r²SCAN run on Tm2S3 (Pnma) finished: splitting of the top two valence bands = 0.22 eV
r2SCAN+U run on Al2VO4 (P-4m2) finished: calculated electronic band gap = 1.51 eV
r²SCAN run on La2FeRu2 (Immm) finished: Ru 4d orbital occupancy per atom = 7.5, DOS-weighted average of E − E_F over occupied Ru 4d states = -1.88 eV
r2SCAN with HSE06 band edges run on MgZn2Se3 (Cc), interstitial Zn, in the growth that favours it most (remark: further charges may be stable) finished: ΔH_f (E_F = E_VBM + E_g/2) = 1.44 eV